{"formula": "Zr3WN6", "sg": "Cmc21", "xc": "r²SCAN", "elastic tensor component C44 [GPa]": 51.2, "elastic tensor component C55 [GPa]": 61.1, "elastic tensor component C66 [GPa]": 61.6}
{"formula": "LaYZnGa", "sg": "F-43m", "xc": "r²SCAN", "n(La 5d) per atom summed over filled states": 2.6, "band center ε_5d − EF of occupied La states [eV]": -1.87, "n(La 4f) per atom summed over filled states": 0.2, "band center ε_4f − EF of occupied La states [eV]": -0.95, "n(Y 4d) per atom summed over filled states": 2.0, "band center ε_4d − EF of occupied Y states [eV]": -1.67}
{"formula": "BaMn2Ge2", "sg": "I4/mmm", "case": "(1 0 1) surface, 7.7 Å thick film", "xc": "PBEsol", "net magnetization [Bohr magnetons per atom]": 0.85}
{"formula": "ordered InAs0.25P0.75", "sg": "P-43m", "xc": "r2SCAN+rVV10", "atomic volume [Å^3/atom]": 26.1}
{"formula": "YMg3Ag2", "sg": "P6/mmm", "xc": "r²SCAN", "bulk modulus B0 [GPa]": 59}
{"formula": "Y6CoIn2", "sg": "Imm2", "xc": "r²SCAN", "electric field gradient Vzz at In [×10²¹ V/m²]": 14.2, "In-site field-gradient asymmetry parameter": 0.04, "In NQCC (absolute value) [MHz]": 265, "highest pure quadrupole resonance frequency of indium [MHz]": 44.2}
{"formula": "PdTe2", "sg": "P-3m1", "experimental value": "density 8.3 g/cm³ (Cd(OH)2 (C6) type, single crystal, X-ray density)", "xc": "optB86b-vdW", "crystal density [g/cm³]": 8.12, "decomposition energy ΔEd (compound minus competing phases) [meV per atom]": -47, "total DOS at the Fermi energy [per eV per atom]": 0.50}
{"formula": "Zn2ScIn3O8", "sg": "R-3m", "xc": "PBEsol", "total (electronic + ionic) dielectric constant": 12.8}
{"formula": "ordered SiTe0.5Se1.5", "sg": "Cm", "xc": "r2SCAN and r2SCAN+rVV10", "remark": "signs depend on the cell's orientation", "electronic EO coefficient r11^el [pm/V]": -0.78, "electronic EO coefficient r33^el [pm/V]": -0.66, "electronic EO coefficient r51^el [pm/V]": -0.01, "electronic EO coefficient r23^el [pm/V]": -0.21, "electronic EO coefficient r53^el [pm/V]": -0.29, "electronic EO coefficient r31^el [pm/V]": -0.31}
{"formula": "raspite (PbWO4)", "sg": "P21/c", "xc": "r²SCAN", "Pugh's ratio B/G": 2.02, "speed of sound (longitudinal) [km/s]": 3.42, "sound velocity vT (shear mode) [km/s]": 1.87, "average speed of sound [km/s]": 2.08, "Debye temperature θD [K]": 251, "amorphous limit of the lattice thermal conductivity [W m⁻¹ K⁻¹]": 0.65}
{"formula": "Y2AgGe", "sg": "Amm2", "xc": "HSE03", "frequency of the lowest Γ-point optical mode (negative values denote imaginary frequencies) [1/cm]": 87.69}
{"formula": "ZB InP", "case": "antisite indium on the phosphorus sublattice", "xc": "r2SCAN+rVV10 with HSE06 band edges", "FWHM at 300 K of the luminescence from electron capture by a centre of charge +1 [eV]": 0.28}